When KMnH2BP2O9 (P21/c) is calculated with r²SCAN+U, the V/N is 11.6 A^3/atom.
We ran DFT (r2SCAN) on intermetallic ScRhAu (P63/mmc) and found that its imaginary dielectric function ε_2 (interband only) at 0.5 eV is 56, its imaginary dielectric function ε_2 (interband only) at 0.75 eV is 25, its imaginary dielectric function ε_2 (interband only) at 1 eV is 11, its imaginary dielectric function ε_2 (interband only) at 1.25 eV is 18, its imaginary dielectric function ε_2 (interband only) at 1.5 eV is 21 and its imaginary dielectric function ε_2 (interband only) at 2 eV is 28.
We ran DFT (r2SCAN) on Ca2Pt4AlGe3 (calcium platinum aluminum germanide) (P-4m2) and found that its hyperbolic spectral bandwidth Δ(ħω) is 0.00 eV and its interband ε_2 averaged over 800–2500 nm is 41.
When V2Co2GaSb (vanadium cobalt gallium antimonide) (I-42d) is calculated with DFT (r2SCAN), the vibrational Helmholtz free energy at 50 K is 41 meV/atom, the vibrational Helmholtz free energy at 100 K is 39 meV/atom, the vibrational Helmholtz free energy at 200 K is 26 meV/atom, the vibrational Helmholtz free energy at 298 K is 3 meV/atom, the vibrational Helmholtz free energy at 600 K is -108 meV/atom and the vibrational Helmholtz free energy at 1000 K is -314 meV/atom.
We ran DFT (r2SCAN) on ZrNb2Sb (zirconium niobium antimonide) (Cmcm) and found that its imaginary dielectric function ε_2 (interband only) at 0.5 eV is 73, its imaginary dielectric function ε_2 (interband only) at 0.75 eV is 49, its imaginary dielectric function ε_2 (interband only) at 1 eV is 36, its imaginary dielectric function ε_2 (interband only) at 1.25 eV is 32, its imaginary dielectric function ε_2 (interband only) at 1.5 eV is 27 and its imaginary dielectric function ε_2 (interband only) at 2 eV is 21.
When n-type conduction in Ba3CrO6 (barium chromium oxide) (Cmc21) is calculated with r²SCAN + SOC (remark: The undoped crystal's own electrons and holes change the coefficient by 10 μV/K or more up to 10¹⁹ per cm³ at 600 K and up to 10²⁰ at 900 K, and the second set's often at heavier doping and lower temperature too. Those values, of which some even have their sign reversed, hang on the gap, and on giving electrons and holes the same relaxation time. r2SCAN usually makes a gap too narrow. HSE06 gives these bands a gap of 1.86 eV; The electrons are so heavy that they may hop rather than move in bands, which the calculation assumes), the thermoelectric power at 300 K and a carrier density of 1e+18 cm⁻³ is -779 uV/K, the thermoelectric power at 300 K and a carrier density of 1e+19 cm⁻³ is -580 uV/K, the thermoelectric power at 300 K and a carrier density of 1e+20 cm⁻³ is -382 uV/K and the thermoelectric power at 300 K and a carrier density of 1e+21 cm⁻³ is -186 uV/K.
We ran r²SCAN+rVV10 on Cu2ZnGeTe3S (Cm) and found that its magnetic moment is 0.00 μB per atom.
We ran PET-MAD-S 1.6+D3(BJ) (machine-learned potential) on C4Cl6 (C2/m) (at a pressure of 1.5 GPa) and found that its V/N is 20.5 A^3/atom.
We ran r²SCAN+rVV10 on YTeF (P4/nmm) (remark: without LO-TO splitting) and found that its highest Γ-point phonon frequency is 284 cm⁻¹.
We ran r²SCAN, for the best-conducting or the mean polarisation on intermetallic CoCuAl3 (P3m1) (wavelength: 633, thickness: 10) (remark: above a zero of ε1 at 1.65 eV that is too damped to count) and found that its lowest plasmon energy ħω_p (highest-conductivity or averaged polarization) is 17.04 eV.
When Er2YbS4 (erbium ytterbium sulfide) (Pnma) is calculated with DFT (r2SCAN), the G-modulus is 38.5 GPa, the modulus of elasticity in tension is 98.1 GPa, the Poisson's ratio (μ) is 0.27, the ρ is 6.66 g/cm³, the bulk modulus B is 72.5 GPa and the universal anisotropy factor A_U is 0.50.
When Sr2PtSe (strontium platinum selenide) (R-3m) is calculated with vdW-DF-cx, the calculated bandgap energy is 1.14 eV.
When Nb2C (niobium carbide) (Pnma) is calculated with r²SCAN + SOC (remark: The undoped crystal's own electrons and holes change the coefficient by 10 μV/K or more up to 10²¹ per cm³ at 300 K, up to 10²¹ at 600 K and up to 10²¹ at 900 K, and the second set's often at heavier doping and lower temperature too. Those values, of which some even have their sign reversed, hang on the overlap, and on giving electrons and holes the same relaxation time. r2SCAN can close a real gap), the c-axis Seebeck coefficient α_c (undoped, T = 300 K) is -29 uV/K, the c-axis Seebeck coefficient α_c (undoped, T = 600 K) is -48 uV/K and the c-axis Seebeck coefficient α_c (undoped, T = 900 K) is -51 uV/K.
We ran r²SCAN + SOC on n-type conduction in rutile SnO2 (P42/mnm) and found that its thermoelectric power at 900 K and a carrier density of 1e+18 cm⁻³ is -444 uV/K, its thermoelectric power at 900 K and a carrier density of 1e+19 cm⁻³ is -251 uV/K and its thermoelectric power at 900 K and a carrier density of 1e+20 cm⁻³ is -93 uV/K.
We ran DFT (r2SCAN) on intermetallic Y6Zn5Ga (Cmmm) and found that its unscreened free-electron (Drude) plasma energy is 3.42 eV, its smallest principal value of unscreened ħω_p is 3.29 eV, its lowest plasmon energy is 12.93 eV, its total solar absorptance of an opaque surface is 47 %, its fraction of daylight transmitted by a 10-nm-thick film is 24 % and its hyperbolic spectral bandwidth Δ(ħω) is 0.00 eV.
When glaserite-type Rb3Lu(PO4)2 is calculated with DFT (r2SCAN) (remark: has imaginary modes), the static dielectric constant is 10.6.
When Ca2Ni2O5 (calcium nickel oxide) (Pbam) is calculated with r²SCAN+U, the C11 is 171 GPa, the C12 is 103 GPa, the C13 is 85.7 GPa, the C22 is 146 GPa, the C23 is 97.9 GPa and the C33 is 224 GPa.
When YFe2C6 (P6/mmm) (on the lattice of YFe2O6) is calculated with PBEsol+DMFT, the highest long-lived on-site d-electron moment in the paramagnetic (PM) phase is 2.028 μ_B and the max. d-shell μ_inst is 2.604 μ_B.
We ran DFT-PBEsol on a neutral Sn-on-Sb antisite in Au5Sn2Sb2 (gold tin antimonide) (C2/m) (27-atom host supercell) and found that its DOS within ~0.4 eV of E_F is 0.369 states/eV per atom.
We ran PBE0 on substitutional Zn on the Ga site paired with substitutional Ge on the Ga site in β-Ga2O3 and found that its transition level ε(+2/+1) measured from the VBM is 0.67 eV and its transition level ε(+1/0) measured from the VBM is 1.09 eV.
We ran r²SCAN+U+rVV10 on Co(OH)2 (C2/m) and found that its minimum O–H interatomic distance is 0.96 Å and its minimum Co–O interatomic distance is 2.09 Å.
When SrIrGa5 (P4/mmm) is calculated with DFT (r2SCAN), the unscreened free-electron (Drude) plasma energy is 5.06 eV, the smallest principal value of unscreened ħω_p is 4.89 eV, the lowest plasmon energy is 13.62 eV, the localized surface plasmon resonance quality factor −ε_1/ε_2 at 633 nm is 0.54, the total solar absorptance of an opaque surface is 37 % and the fraction of daylight transmitted by a 10-nm-thick film is 23 %.
We ran r²SCAN + SOC on KAuSe2 (potassium gold selenide) (P4/mbm) (remark: The undoped crystal's own electrons and holes change the coefficient by 10 μV/K or more up to 10¹⁹ per cm³ at 900 K, and the second set's often at heavier doping and lower temperature too. Those values, of which some even have their sign reversed, hang on the gap, and on giving electrons and holes the same relaxation time. r2SCAN usually makes a gap too narrow. HSE06 gives these bands a gap of 1.60 eV) and found that its intrinsic electron or hole concentration at 600 K is 2.7e+16 cm⁻³ and its intrinsic electron or hole concentration at 900 K is 1.2e+18 cm⁻³.
When intermetallic CaMgYZn (P4mm) is calculated with DFT-PBEsol, the formation energy from the elements is -0.19 eV per atom.